First-principles data

Ti2MnSe3S3 (Cm)
functional: DFT-HSE06
remark: another spin order may be lower
magnetic moment: 3.00 μB/formula unit

K2NiF4-type rubidium tetrafluorozincate (I4/mmm)
functional: DFT-r2SCAN
magnetic moment per formula unit: 0.00 μB

Cu2SnTaTe5 (C2221)
functional: r2SCAN+rVV10
magnetic moment: 0.00 μB/formula unit

trirutile Cr2MoO6
functional: r2SCAN+U
magnetic moment: 0.00 μB/formula unit